DFT results

trigonal Cs₃Ge₂Br₉ in P3m1 / r2SCAN+rVV10 shifted to the HSE06 gap / computed onset–gap separation (E_onset − E_gap) 0.32 eV / direct-transition absorption onset at α = 10 × 10⁴ cm⁻¹ 1.51 eV / 589 nm absorption coefficient due to k-conserving transitions 5.7 per μm / photovoltaic efficiency limit of a 0.5 μm film from direct optical transitions 22.6 %
RhI3 in C2/m / r2SCAN+rVV10 shifted to the HSE06 gap / computed onset–gap separation (E_onset − E_gap) 0.13 eV / direct-transition absorption onset at α = 10 × 10⁴ cm⁻¹ 2.25 eV / 589 nm absorption coefficient due to k-conserving transitions 3.3 per μm / photovoltaic efficiency limit of a 0.5 μm film from direct optical transitions 20.5 %
triclinic TlW(PO₄)₂ in P1̄ / r2SCAN+U shifted to the HSE06 gap / computed onset–gap separation (E_onset − E_gap) 0.25 eV / direct-transition absorption onset at α = 10 × 10⁴ cm⁻¹ 3.61 eV / 589 nm absorption coefficient due to k-conserving transitions 3.1 per μm / photovoltaic efficiency limit of a 0.5 μm film from direct optical transitions 16.1 %
monoclinic K₂CeNpTe₄ in P2/m / r2SCAN+rVV10 shifted to the HSE06 gap / computed onset–gap separation (E_onset − E_gap) 0.35 eV / direct-transition absorption onset at α = 10 × 10⁴ cm⁻¹ 2.88 eV / 589 nm absorption coefficient due to k-conserving transitions 0.11 per μm / photovoltaic efficiency limit of a 0.5 μm film from direct optical transitions 15.1 %
monoclinic Ac₂PaPuN₆ in P2₁/c / r2SCAN shifted to the HSE06 gap / computed onset–gap separation (E_onset − E_gap) 0.34 eV / direct-transition absorption onset at α = 10 × 10⁴ cm⁻¹ 2.42 eV / 589 nm absorption coefficient due to k-conserving transitions 0.21 per μm / photovoltaic efficiency limit of a 0.5 μm film from direct optical transitions 16.0 %
MgSbS2I in C2/m / r2SCAN+rVV10 shifted to the HSE06 gap / computed onset–gap separation (E_onset − E_gap) 0.03 eV / direct-transition absorption onset at α = 10 × 10⁴ cm⁻¹ 3.12 eV / 589 nm absorption coefficient due to k-conserving transitions 2.6 per μm / photovoltaic efficiency limit of a 0.5 μm film from direct optical transitions 20.7 %
monoclinic Na₂TlReCl₈ in P2/m / r2SCAN+rVV10 shifted to the HSE06 gap / computed onset–gap separation (E_onset − E_gap) 0.01 eV / direct-transition absorption onset at α = 10 × 10⁴ cm⁻¹ 0.88 eV / photovoltaic efficiency limit of a 0.5 μm film from direct optical transitions 26.5 %
V3BO6 in Pnma / r2SCAN+U shifted to the HSE06 gap / computed onset–gap separation (E_onset − E_gap) 0.15 eV / direct-transition absorption onset at α = 10 × 10⁴ cm⁻¹ 2.55 eV / 589 nm absorption coefficient due to k-conserving transitions 0.00 per μm / photovoltaic efficiency limit of a 0.5 μm film from direct optical transitions 16.8 %
hexagonal ordered BaTe₀.₅S₀.₅ in P6₃/mmc / r2SCAN+rVV10 shifted to the HSE06 gap / computed onset–gap separation (E_onset − E_gap) 0.39 eV / direct-transition absorption onset at α = 10 × 10⁴ cm⁻¹ 3.20 eV / 589 nm absorption coefficient due to k-conserving transitions 0.00 per μm / photovoltaic efficiency limit of a 0.5 μm film from direct optical transitions 7.2 %
monoclinic Rb₃Sm₂ErTe₆ in C2/m / r2SCAN+rVV10 shifted to the HSE06 gap (remark: 4f levels left out) / computed onset–gap separation (E_onset − E_gap) 0.87 eV / direct-transition absorption onset at α = 10 × 10⁴ cm⁻¹ 2.88 eV / 589 nm absorption coefficient due to k-conserving transitions 0.00 per μm / photovoltaic efficiency limit of a 0.5 μm film from direct optical transitions 4.8 %
rhombohedral ordered Mg₂Sn₀.₅Si₀.₅ in R3̄m / r2SCAN shifted to the HSE06 gap / computed onset–gap separation (E_onset − E_gap) 1.27 eV / direct-transition absorption onset at α = 10 × 10⁴ cm⁻¹ 2.29 eV / 589 nm absorption coefficient due to k-conserving transitions 1.7 per μm / photovoltaic efficiency limit of a 0.5 μm film from direct optical transitions 1.1 %
orthorhombic YNbRh₂Sb₂ in Pmn2₁ / r2SCAN shifted to the HSE06 gap / computed onset–gap separation (E_onset − E_gap) 0.63 eV / direct-transition absorption onset at α = 10 × 10⁴ cm⁻¹ 2.03 eV / 589 nm absorption coefficient due to k-conserving transitions 16 per μm / photovoltaic efficiency limit of a 0.5 μm film from direct optical transitions 16.4 %
monoclinic Rb₂Y₂SnS₆ in C2/m / r2SCAN+rVV10 shifted to the HSE06 gap / computed onset–gap separation (E_onset − E_gap) 0.32 eV / direct-transition absorption onset at α = 10 × 10⁴ cm⁻¹ 2.95 eV / 589 nm absorption coefficient due to k-conserving transitions 0.00 per μm / photovoltaic efficiency limit of a 0.5 μm film from direct optical transitions 7.2 %
tetragonal Cu₂CdSiSe₄ in I4̄2m / r2SCAN shifted to the HSE06 gap / computed onset–gap separation (E_onset − E_gap) 0.04 eV / direct-transition absorption onset at α = 10 × 10⁴ cm⁻¹ 2.70 eV / 589 nm absorption coefficient due to k-conserving transitions 4.6 per μm / photovoltaic efficiency limit of a 0.5 μm film from direct optical transitions 29.9 %
tetragonal Rb₃NiO₂ in P4₂/mnm / r2SCAN+rVV10 shifted to the HSE06 gap / computed onset–gap separation (E_onset − E_gap) 0.96 eV / direct-transition absorption onset at α = 10 × 10⁴ cm⁻¹ 4.30 eV / 589 nm absorption coefficient due to k-conserving transitions 0.00 per μm / photovoltaic efficiency limit of a 0.5 μm film from direct optical transitions 1.8 %
orthorhombic RaSrCo₂O₆ in Amm2 / r2SCAN+U shifted to the HSE06 gap / computed onset–gap separation (E_onset − E_gap) 0.18 eV / direct-transition absorption onset at α = 10 × 10⁴ cm⁻¹ 3.09 eV / 589 nm absorption coefficient due to k-conserving transitions 0.00 per μm / photovoltaic efficiency limit of a 0.5 μm film from direct optical transitions 6.4 %